According to a learned potential, on a structure that the potential relaxed and DFT didn't, Pt2Al2RhO6H [#156] has a MLIP-relaxed volume (no DFT relaxation) of 9.79 Å3/atom, an E_f (MLIP energy and geometry, not DFT-relaxed) of -1.818 eV/atom and a machine-learned force field energy above the hull of competing phases (MLFF-optimised geometry, not optimised by DFT) of 56 meV atom⁻¹.
At the a learned potential, on a structure that the potential relaxed and DFT didn't level, LiB3C3N2 [Pnma] shows a MLIP-relaxed volume (no DFT relaxation) of 8.90 Å3/atom, an E_f (MLIP energy and geometry, not DFT-relaxed) of -0.671 eV/atom and a machine-learned force field energy above the hull of competing phases (MLFF-optimised geometry, not optimised by DFT) of 77 meV atom⁻¹.